## monoclinic ZnFe2O2F4 (C2/m, No. 12)
r2SCAN+rVV10 results
magnetic moment per atom: 0.56 μB per atom

## monoclinic Fe3Sb2O10 (C2, No. 5)
r2SCAN+U results
magnetic moment per atom: 0.00 μB per atom

## ZnBe2I4Br2 (Ibam)
r2SCAN+rVV10 results
magnetic moment per atom: 0.00 μB per atom

## perovskite potassium cobalt trifluoride (Pm-3m, No. 221)
r2SCAN+U results
magnetic moment per atom: 0.00 μB per atom